compound  symmetry  system  functional  result
rhombohedral CsK4CuSb2  R-3m  -  r²SCAN+rVV10  volume per atom 36.3 Å^3/atom
ZrF4  P21/c  interstitial F, in the growth that favours it most  r²SCAN with HSE06 band edges  ΔEf(q = +1) with the Fermi energy at the VBM 0.83 eV; ΔEf(q = 0) with the Fermi energy at the VBM 2.39 eV; ΔEf(q = -1) with the Fermi energy at the VBM 4.81 eV
TiPd3Si8  Pm-3m  on the lattice of NiPd3Si8  DFT (PBEsol)  lowest optical-branch frequency at the BZ center (negative for an imaginary mode) -125.2 cm⁻¹
hexagonal ThAuSi  P-6m2  -  DFT (r2SCAN)  reflectance (λ = 450 nm) 44 %; reflectance (λ = 550 nm) 46 %; reflectance (λ = 633 nm) 43 %; reflectance (λ = 650 nm) 43 %
orthorhombic YNiGaAl3  Cmcm  -  DFT (r2SCAN)  reflectance (λ = 450 nm) 57 %; reflectance (λ = 550 nm) 56 %; reflectance (λ = 633 nm) 56 %; reflectance (λ = 650 nm) 56 %
V2O3(OH)2  C2/m  -  r²SCAN+U+rVV10  average V vibrational frequency ωav 303 cm⁻¹; average O vibrational frequency ωav 454 cm⁻¹; average H vibrational frequency ωav 1535 cm⁻¹
monoclinic In7GaO12  C2/c  oxygen vacancy diffusion, ion charge: -2, path: the easiest that leads in all three directions  r²SCAN on a learned potential's paths  migration barrier Em for 3D percolation 1.10 eV
As4Te3  R-3m  -  hybrid DFT (HSE06)  D(E) averaged from about 0.2 eV below to about 0.2 eV above EF 0.058 states/eV per atom
K2AgNpO6  I4/mmm  -  DFT (r2SCAN)  computed E_gap 0.85 eV
monoclinic W5Ti3  Pm  -  PBEsol+DMFT  largest long-lived d-shell local moment in the paramagnetic state 0.159 μB; largest instantaneous d-shell magnetic moment 1.602 μB; mass enhancement factor 1.079
orthorhombic K2CaBr4  Pbam  -  diffusion Monte Carlo on cohesion (with LDA's fixed nodes, against r²SCAN)  DMC correction to E_coh 0.08 eV per atom
orthorhombic Cs2ZrSe3  Cmcm  -  r²SCAN+rVV10  square root of the a-axis mean-square displacement of Cs at 298 K 0.195 Å; Cs rms displacement from equilibrium along b, ⟨u_b²⟩^(1/2), at 298 K 0.172 Å; Cs c-axis RMS displacement at 298 K 0.194 Å; square root of the a-axis mean-square displacement of Zr at 298 K 0.148 Å; Zr rms displacement from equilibrium along b, ⟨u_b²⟩^(1/2), at 298 K 0.111 Å; Zr c-axis RMS displacement at 298 K 0.101 Å
triclinic In2GaAl3As6  P1  Si_Al defect (site 2 of 3), 1 in 12  hybrid DFT (HSE06)  computed largest energy gap near the Fermi level 1.256 eV; computed energy gap between occupied and unoccupied states 0.000 eV
TeSO4  Cc  N on O's site  the study of a defect (r²SCAN, along one configuration coordinate)  HR factor of the defect 16.7; RT width of the acceptor PL band 0.784 eV
RbZnP  P-6m2  -  DFT (PBEsol)  C13 9.01 GPa; C33 57.52 GPa; C44 15.84 GPa; Voigt-Reuss-Hill Poisson ratio ν_VRH 0.223; longitudinal wave speed cL in a polycrystal 4.367 km/s; transverse wave speed cT in a polycrystalline solid 2.606 km/s
A15 Nb3Pt  Pm-3n  V_Nb^{0} defect, Nb-rich  DFT (r2SCAN)  formation energy without structural relaxation 2.54 eV; change in total magnetization 0.0 μB